Simulation summary

Crystal; Symmetry; Case; Functional; a-axis lattice thermal conductivity of a single 100 nm grain [W m-1 K-1]; Phonon thermal conductivity in the b direction inside one 100 nm grain [W m-1 K-1]; Single-grain lattice thermal conductivity κ_l (c axis, 100 nm grain) [W m-1 K-1]
Sr2MnUO6; P21/c; at 600 K; r2SCAN+U; 1.6; 1.5; 1.6
Ca₂Si₅N₈; #9; at 600 K; r2SCAN; 3.3; 2.6; 3.4
CsErS₂; #166; at 600 K; r2SCAN+rVV10; 1.7; 1.7; 1.0
MgAl₂Se₄; #166; at 300 K; r2SCAN+rVV10; 9.8; 9.8; 0.78
ZnInON; #26; at 300 K; r2SCAN; 16; 10; 12
Mg3ZnO4; R-3m; at 300 K; r2SCAN; 12; 12; 4.5
La₆MgGe₂S₁₄; #143; at 300 K; r2SCAN; 1.2; 1.2; 1.6
InIrO₄; #14; at 300 K; r2SCAN; 8.7; 8.9; 10
strontium dibromide (SrBr₂); #85; at 300 K; r2SCAN+rVV10; 0.59; 0.59; 0.47
MgHgSe₂; #156; at 300 K; r2SCAN+rVV10; 1.6; 1.6; 0.58
baddeleyite-type niobium(V) oxynitride; #14; at 600 K; r2SCAN; 6.5; 7.4; 7.1
ZnNiF6; R-3; at 600 K; r2SCAN+U; 2.4; 2.4; 3.2